Formula & Space group & Functional & Result \\
\hline
tetragonal Ta$_4$AlSi (tantalum aluminum silicide) & I422 & r2SCAN & shear modulus 125 GPa; Young's modulus 312 GPa; Poisson ratio 0.25; density 13.1 g/cm³; hydrostatic bulk modulus 209 GPa; universal anisotropy index 0.38 \\
triclinic C$_8$H$_{16}$CuN$_8$Ni & P$\bar{1}$ & r²SCAN+rVV10 & shear modulus 7.2 GPa; Young's modulus 18.5 GPa; Poisson ratio 0.29; density 1.83 g/cm³; hydrostatic bulk modulus 13.9 GPa; universal anisotropy index 2.3 \\
IrAuIn4 & P4/mmm & r2SCAN & shear modulus 29.0 GPa; Young's modulus 79.0 GPa; Poisson ratio 0.36; density 10.5 g/cm³; hydrostatic bulk modulus 96.4 GPa; universal anisotropy index 0.03 \\
orthorhombic Ca$_3$BiO$_3$Cl$_3$ & Pnma & r2SCAN & shear modulus 17.5 GPa; Young's modulus 46.3 GPa; Poisson ratio 0.32; density 4.03 g/cm³; hydrostatic bulk modulus 38.4 GPa; universal anisotropy index 1.5 \\
AgMg2AlSe4 & I-42m & r2SCAN & shear modulus 18 GPa; Young's modulus 48 GPa \\
tetragonal Ti$_8$RhPd$_3$ intermetallic & P4/mmm & r2SCAN & shear modulus 67.3 GPa; Young's modulus 177 GPa; Poisson ratio 0.31; density 7.07 g/cm³; hydrostatic bulk modulus 156 GPa; universal anisotropy index 0.62 \\
triclinic Ti$_4$Ta$_2$Mo intermetallic & P$\bar{1}$ & r2SCAN & shear modulus 33.7 GPa; Young's modulus 93.9 GPa; Poisson ratio 0.39; density 8.99 g/cm³; hydrostatic bulk modulus 147 GPa; universal anisotropy index 2.0 \\
orthorhombic Ti$_3$GaB$_4$ (titanium gallium boride) & Pmmm & r2SCAN & shear modulus 178 GPa; Young's modulus 414 GPa; Poisson ratio 0.16; density 5.24 g/cm³; hydrostatic bulk modulus 204 GPa; universal anisotropy index 0.38 \\
tetragonal Hf$_4$MnZn$_3$ intermetallic & P4/mmm & r2SCAN & shear modulus 66 GPa; Young's modulus 170 GPa \\
monoclinic As$_2$Te$_3$ & P2$_1$/c & r²SCAN+D4 & shear modulus 11 GPa; Young's modulus 28 GPa \\
rhombohedral Ti$_2$Pt$_3$Zn$_2$ intermetallic & R$\bar{3}$m & r2SCAN & shear modulus 29.4 GPa; Young's modulus 83.1 GPa; Poisson ratio 0.41; density 12 g/cm³; hydrostatic bulk modulus 160 GPa; universal anisotropy index 12 \\
rhombohedral LaPrAl$_2$O$_6$ (lanthanum praseodymium aluminum oxide) & R32 & r2SCAN & shear modulus 113 GPa; Young's modulus 286 GPa \\
rhombohedral Ca$_2$Mg$_7$ intermetallic & R$\bar{3}$m & r2SCAN & shear modulus 24.1 GPa; Young's modulus 58.1 GPa; Poisson ratio 0.20; density 1.70 g/cm³; hydrostatic bulk modulus 32.7 GPa; universal anisotropy index 0.11 \\
monoclinic La$_6$PdTe$_5$ (lanthanum palladium telluride) & C2/m & r²SCAN+rVV10 & shear modulus 26.5 GPa; Young's modulus 69.1 GPa; Poisson ratio 0.30; density 6.63 g/cm³; hydrostatic bulk modulus 58.3 GPa; universal anisotropy index 1.4 \\
K4Li2TiGe4O13 & P4nc & r2SCAN & shear modulus 31.2 GPa; Young's modulus 77.7 GPa; Poisson ratio 0.24; density 3.43 g/cm³; hydrostatic bulk modulus 50.5 GPa; universal anisotropy index 0.07 \\
hexagonal CaGaSi (calcium gallium silicide) & P$\bar{6}$m2 & r2SCAN & shear modulus 45.9 GPa; Young's modulus 111 GPa; Poisson ratio 0.21; density 3.57 g/cm³; hydrostatic bulk modulus 59.2 GPa; universal anisotropy index 0.38 \\